Formula; Space group; Method; Result
Tl3AcNp2Te6; C2/m; r2SCAN+rVV10; "energy above hull 11 meV/atom; cohesive energy 4.10 eV/atom; density 7.76 g/cm³"
CsLaGeI6; P312; r2SCAN+rVV10; "energy above hull 74 meV/atom; cohesive energy 3.21 eV/atom; density 4.16 g/cm³; formation energy with spin-orbit coupling -1.218 eV/atom"
HgBeS2; I-42d; r²SCAN; "energy above hull 45 meV/atom; cohesive energy 3.23 eV/atom; density 5.92 g/cm³; formation energy with spin-orbit coupling -0.694 eV/atom"
HgTeI; C2/m; r2SCAN+rVV10; "energy above hull 21 meV/atom; cohesive energy 1.80 eV/atom; density 6.85 g/cm³; formation energy with spin-orbit coupling -0.237 eV/atom"